orthorhombic ScGaSn intermetallic (space group Cmcm) was studied in DFT (r2SCAN), where its Bader partial charge averaged over Sc sites equals 1.42 e, its Bader partial charge averaged over Ga sites equals -0.42 e and its Bader partial charge averaged over Sn sites equals -1.00 e.
Within DFT (r2SCAN), Cu3ZnGe (space group P-1) is found to have a Bader partial charge averaged over Cu sites of -0.05 e, a Bader partial charge averaged over Zn sites of 0.26 e and a Bader partial charge averaged over Ge sites of -0.10 e.
Within DFT (r2SCAN), monoclinic Zr2Mn3Ni4 intermetallic (space group C2/m) is found to have a Bader partial charge averaged over Zr sites of 1.54 e, a Bader partial charge averaged over Mn sites of -0.04 e and a Bader partial charge averaged over Ni sites of -0.74 e.
Within DFT (r2SCAN), YAu5Al2 (space group Immm) is found to have a Bader partial charge averaged over Y sites of 1.86 e, a Bader partial charge averaged over Au sites of -1.12 e and a Bader partial charge averaged over Al sites of 1.88 e.
DyNiSb2 (space group P4/nmm) was studied in DFT (r2SCAN), where its Bader partial charge averaged over Dy sites equals 1.59 e, its Bader partial charge averaged over Ni sites equals -0.39 e and its Bader partial charge averaged over Sb sites equals -0.60 e.
cubic CaMg7 intermetallic (space group Fm-3m) was studied in DFT (r2SCAN), where its Bader partial charge averaged over Ca sites equals 1.15 e and its Bader partial charge averaged over Mg sites equals -0.16 e.
Within r2SCAN+rVV10, monoclinic SnIrS4 (tin iridium sulfide) (space group C2/m) is found to have a Bader partial charge averaged over Sn sites of 1.58 e, a Bader partial charge averaged over Ir sites of 0.67 e and a Bader partial charge averaged over S sites of -0.56 e.
Within DFT (r2SCAN), RbMgHF2 (space group P4/mmm) is found to have a Bader partial charge averaged over Rb sites of 0.85 e, a Bader partial charge averaged over Mg sites of 1.76 e, a Bader partial charge averaged over H sites of -0.79 e and a Bader partial charge averaged over F sites of -0.91 e.
Within DFT (r2SCAN), Cr5Al8 (space group R3m) is found to have a Bader partial charge averaged over Cr sites of -0.27 e and a Bader partial charge averaged over Al sites of 0.17 e.
Within DFT (r2SCAN), Sr2Rh4InGa3 (space group P-4m2) is found to have a Bader partial charge averaged over Sr sites of 1.40 e, a Bader partial charge averaged over Rh sites of -0.95 e, a Bader partial charge averaged over In sites of 0.37 e and a Bader partial charge averaged over Ga sites of 0.21 e.
Within r2SCAN+rVV10, trigonal RbKThBr6 (rubidium potassium thorium bromide) (space group P-31c) is found to have a Bader partial charge averaged over Rb sites of 0.87 e, a Bader partial charge averaged over K sites of 0.85 e, a Bader partial charge averaged over Th sites of 2.47 e and a Bader partial charge averaged over Br sites of -0.70 e.
Within DFT (r2SCAN), tetragonal MgCoRu2C (magnesium cobalt ruthenium carbide) (space group P4/mmm) is found to have a Bader partial charge averaged over Mg sites of 1.61 e, a Bader partial charge averaged over Co sites of 0.23 e, a Bader partial charge averaged over Ru sites of -0.35 e and a Bader partial charge averaged over C sites of -1.13 e.
Within DFT (r2SCAN), NbWMn4 (space group F-43m) is found to have a Bader partial charge averaged over Nb sites of 0.87 e, a Bader partial charge averaged over W sites of -0.35 e and a Bader partial charge averaged over Mn sites of -0.13 e.
In3NpBr7 (space group Cm) was studied in r2SCAN+U, where its Bader partial charge averaged over In sites equals 0.76 e, its Bader partial charge averaged over Np sites equals 2.16 e and its Bader partial charge averaged over Br sites equals -0.64 e.
Within r2SCAN+rVV10, orthorhombic CsLi2Cl3 (cesium lithium chloride) (space group Pbcn) is found to have a Bader partial charge averaged over Cs sites of 0.87 e, a Bader partial charge averaged over Li sites of 0.90 e and a Bader partial charge averaged over Cl sites of -0.89 e.
rhombohedral CsCmTe2 (space group R-3m) was studied in r2SCAN+rVV10, where its Bader partial charge averaged over Cs sites equals 0.76 e, its ⟨q_Bader⟩(Cm) equals 1.67 e and its Bader partial charge averaged over Te sites equals -1.21 e.
tetragonal Y2CuIn8 intermetallic (space group P4/mmm) was studied in DFT (r2SCAN), where its Bader partial charge averaged over Y sites equals 1.47 e, its Bader partial charge averaged over Cu sites equals -0.34 e and its Bader partial charge averaged over In sites equals -0.33 e.
SrScO(BO3) (space group Pnma) was studied in DFT (r2SCAN), where its Bader partial charge averaged over Sr sites equals 1.64 e, its Bader partial charge averaged over Sc sites equals 2.12 e, its Bader partial charge averaged over B sites equals 2.41 e and its Bader partial charge averaged over O sites equals -1.54 e.
monoclinic ThTe2Cl2 (space group C2/m) was studied in r2SCAN+rVV10, where its Bader partial charge averaged over Th sites equals 2.30 e, its Bader partial charge averaged over Te sites equals -0.45 e and its Bader partial charge averaged over Cl sites equals -0.70 e.
Within r2SCAN+rVV10, monoclinic C8H18Cl4N2O4Pt (space group P21/c) is found to have a Bader partial charge averaged over N sites of -1.08 e, a Bader partial charge averaged over H sites of 0.24 e, a Bader partial charge averaged over Pt sites of 0.57 e, a Bader partial charge averaged over C sites of 0.55 e, a Bader partial charge averaged over O sites of -1.24 e and a Bader partial charge averaged over Cl sites of -0.54 e.
Within r2SCAN+rVV10, monoclinic C7H14AgF3O3S4Si (space group P21) is found to have a Bader partial charge averaged over Ag sites of 0.55 e, a Bader partial charge averaged over H sites of 0.07 e, a Bader partial charge averaged over Si sites of 2.92 e, a Bader partial charge averaged over C sites of -0.27 e, a Bader partial charge averaged over O sites of -1.39 e and a Bader partial charge averaged over S sites of 0.93 e.
monoclinic Sr4SeS3 (space group C2/m) was studied in r2SCAN+rVV10, where its Bader partial charge averaged over Sr sites equals 1.52 e, its Bader partial charge averaged over Se sites equals -1.49 e and its Bader partial charge averaged over S sites equals -1.53 e.
Within DFT (r2SCAN), K5TaO5 (space group C2/c) is found to have a Bader partial charge averaged over K sites of 0.82 e, a Bader partial charge averaged over Ta sites of 2.83 e and a Bader partial charge averaged over O sites of -1.38 e.
monoclinic C12H16ClN (space group P21) was studied in r2SCAN+rVV10, where its Bader partial charge averaged over N sites equals -1.10 e and its Bader partial charge averaged over Cl sites equals -0.76 e.